Crystal  Symmetry  Case  Method  Remark  Result
Sb2AlAs3  P-3m1  -  rSCAN  -  density of states within about 0.2 eV of the Fermi level 0.355 states/eV per atom
ZrV2S2Se4  C2/m  -  r2SCAN+rVV10  -  density of states within about 0.2 eV of the Fermi level 0.426 states/eV per atom; spin polarisation near the Fermi level 78.77 %; largest spin moment on one atom 1.214 μB
Sc2Pb  P6_3/mmc  -  DFT-HSE06  -  density of states within about 0.2 eV of the Fermi level 1.177 states/eV per atom
HfPt2Ga  P6_3/mmc  biaxially strained by -0.75% in the (11-20) plane  DFT (LDA)  -  density of states within about 0.2 eV of the Fermi level 0.437 states/eV per atom
Au2Sn3In  P-6m2  -  DFT-r2SCAN  -  density of states within about 0.2 eV of the Fermi level 0.480 states/eV per atom; Drude plasma energy (mean over directions) 7.887 eV; Drude plasma energy (in the basal plane) 7.524 eV; Drude plasma energy (along c) 8.568 eV; resistivity times mean free path, ρλ (mean over directions) 8.743 10⁻¹⁶ Ω m²; resistivity times mean free path, ρλ (in the basal plane) 9.739 10⁻¹⁶ Ω m²
SrCuIn2Ge  I4mm  in the unit cell of SrAuIn2Ge  r2SCAN+SOC  -  density of states within about 0.2 eV of the Fermi level 0.223 states/eV per atom
TaIrZn  Imm2  -  DFT (LDA)  -  density of states within about 0.2 eV of the Fermi level 0.571 states/eV per atom; mean Fermi velocity 4.723 10⁵ m/s
CsCl-type NiMn  -  [111] axis strained uniaxially by +4.5%  AM05  -  density of states within about 0.2 eV of the Fermi level 0.771 states/eV per atom; mean Fermi velocity 3.318 10⁵ m/s; spin polarisation near the Fermi level -63.98 %; largest spin moment on one atom 3.431 μB; energy relative to the unstrained cell 18.38 meV/atom; uniaxial stress, positive in tension 10.63 GPa
Y4Al5Zn  Amm2  [100] axis strained uniaxially by +1%  DFT-r2SCAN  -  density of states within about 0.2 eV of the Fermi level 0.723 states/eV per atom; energy relative to the unstrained cell 0.814 meV/atom; uniaxial stress, positive in tension 1.232 GPa
SrMg4Sc  F-43m  -  DFT-r2SCAN  -  density of states within about 0.2 eV of the Fermi level 0.741 states/eV per atom
Sr2Si3Ge  Pmm2  -  r2SCAN+D3(BJ)  -  density of states within about 0.2 eV of the Fermi level 0.340 states/eV per atom
In3P2As  P-3m1  [0001] axis strained uniaxially by -0.5%  DFT (LDA)  -  density of states within about 0.2 eV of the Fermi level 0.492 states/eV per atom
RhNiCuAl3  P4mm  -  r2SCAN+rVV10  -  density of states within about 0.2 eV of the Fermi level 0.282 states/eV per atom
UAl3  Pm-3m  +0.75% uniaxial strain along [001]  DFT-r2SCAN  not the ground state  density of states within about 0.2 eV of the Fermi level 0.655 states/eV per atom; spin polarisation near the Fermi level 39.51 %; largest spin moment on one atom 2.237 μB; energy relative to the unstrained cell 0.485 meV/atom; uniaxial stress, positive in tension 1.100 GPa
ScCu2Ga  P4/mmm  -  TM  -  density of states within about 0.2 eV of the Fermi level 0.420 states/eV per atom; mean Fermi velocity 5.340 10⁵ m/s
MgTa2C  P6_3/mmc  -  revTPSS  -  density of states within about 0.2 eV of the Fermi level 0.356 states/eV per atom